Simulation summary

| crystal | space group | system | method | remark | net magnetization [μ_B/atom] | experimental value |
|---|---|---|---|---|---|---|
| niobium selenide Nb7Se12 | No. 12 | - | r²SCAN+rVV10 | - | 0.00 | - |
| Be7Cd8SnGe16P32 | I-4 | - | r²SCANh | - | 0.00 | - |
| Heusler Co2HfSn | - | - | DFT (r2SCAN) | - | 0.50 | saturation moment per atom 0.388 μB (L2_1) |
| yttrium iron boride Y3Fe7B2 | No. 194 | - | DFT (r2SCAN) | - | 1.10 | - |
| MnFe(PO4)2 | No. 31 | - | r²SCAN+U | - | 0.00 | - |
| BaNi2Ge2O7 | I4/mmm | - | AM05 | not the ground state | 0.31 | - |
| Zr11Co4Zn9 intermetallic | No. 65 | - | DFT (r2SCAN) | - | 0.10 | - |
| magnesium rhodium platinum silicide Mg4RhPt6Si6 | No. 229 | - | DFT (r2SCAN) | - | 0.00 | - |
| Ba2InGaO5 | Imma | - | DFT (r2SCAN) | - | 0.00 | - |
| FePt15Zn4 intermetallic | No. 123 | - | DFT (r2SCAN) | - | 0.00 | - |
| B19 TiPt | - | - | PBE0 | in its own antiferromagnetic order | 0.00 | - |
| C6H10Cl2CuN14 | P21/c | - | r²SCAN+rVV10 | - | 0.03 | - |
| ordered MnFe2Sn0.5Si0.5 | No. 123 | 1 + 1 superlattice | DFT-LDA | - | 0.76 | - |
| U3RuRh2Sn3 intermetallic | No. 174 | +1% biaxial strain in the (0001) plane | optB88-vdW | - | 0.62 | - |
| Sb2F5 | P21 | - | r²SCAN+rVV10 | - | 0.00 | - |
| Co2P5O16 | P2/c | - | r²SCAN+U | - | 0.04 | - |